| Crystal | Symmetry | Theory | Remark | Result |
|---|---|---|---|---|
| orthorhombic Co$_6$Mn$_3$Ge$_2$P | No. 63 | DFT-r2SCAN | - | calculated energy band gap 0.00 eV |
| rhombohedral sodium iron oxide NaFeO$_3$ | No. 167 | DFT-HSE06 | not the ground state | lowest optical-branch frequency at the BZ center (negative for an imaginary mode) -425.9 cm^-1 |